DFT results

DFT (r2SCAN) run on MgFeAs (P4/nmm) finished: principal EFG component V_zz at the Mg site = -0.78 ×10²¹ V/m², Mg quadrupolar asymmetry parameter η_Q = 0.00, size of the Mg NMR quadrupolar coupling C_Q = 3.73 MHz, Mg NQR frequency ν_NQR (highest line) = 1.12 MHz, principal EFG component V_zz at the Fe site = -0.78 ×10²¹ V/m², Fe quadrupolar asymmetry parameter η_Q = 0.00
PET-OMat-S (machine-learned potential) run on Mn₆InGaC₂ (#225), uniaxially strained by +1% along [001] finished: lowest q = 0 optical phonon frequency ν_opt (minus sign if imaginary) = 120.0 cm⁻¹
r2SCAN+U run on NaFe₃(SO₄)₂(OH)₆ (#5) finished: formation enthalpy = -1.54 eV atom⁻¹
DFT (r2SCAN) run on BaFe₂(PO₄)₂ (#1), O 1s core electrons, reference: IrO2, in space group 136 finished: binding energy with respect to the top of the valence band = 531.84 eV, chemical shift of the core level = 1.84 eV, initial-state core-level shift = -0.52 eV, relaxation contribution to the binding energy shift = 2.35 eV
hybrid DFT (HSE06) run on glassy Ga₄₀O₆₀, Ti substitutional on Ga, site-averaged (remark: this method missed its lab check; a learned potential made the glass; only 1 of 6 sites gave a value) finished: vertical trap level above the valence band edge for q = -1 → 0 = 1.90 eV, E_C − E_t, vertical transition -1 → 0 = 1.96 eV
DFT (r2SCAN) run on TiCuGe(1 0 0) surface (#62), top layer Ti, then Cu finished: half the trace of the surface stress tensor (tensile positive) = -1.7 N/m
r2SCAN+rVV10 run on C₁₆H₂₂ORu (#2) finished: effective mass of electrons = 2.70 m_0
r2SCAN+U run on Zn₄CoO₅(11-20) surface (#156), top layer Zn₄CoO₅, then Zn₄CoO₅, pattern: 2 of 2 that end so finished: outward displacement of the outermost O atoms relative to the slab centre = 0.00 Å, outward displacement of the outermost Zn atoms relative to the slab centre = -0.24 Å, outward displacement of the outermost Co atoms relative to the slab centre = -0.18 Å
DFT (r2SCAN) run on BaRu₄Sn₆ (#121) finished: ε_2^inter(3 eV) = 18, ε_2^inter(5 eV) = 9.8
r2SCAN+rVV10 run on Ba₁₂Pt₂Bi₅ (#12) finished: Ba 5p orbital occupancy per atom = 6.0, occupied Ba 5p band center relative to the Fermi level = -14.49 eV, Pt 5d orbital occupancy per atom = 9.5, occupied Pt 5d band center relative to the Fermi level = -3.19 eV, Bi 6s orbital occupancy per atom = 1.9, occupied Bi 6s band center relative to the Fermi level = -10.37 eV
SG4 run on Ca2RhZn3 (R-3m) finished: volume per atom = 18.3 Å^3/atom
DFT (PBEsol) run on LaMn2Si2N (Cmmm), +0.5% uniaxial strain along [100] finished: a-axis lattice constant = 5.611 Å, length of lattice vector b = 5.586 Å, c-axis lattice parameter = 5.321 Å, density = 6.352 g/cm³, average nearest-neighbor distance = 2.241 Å, shortest N nearest-neighbour distance = 1.979 Å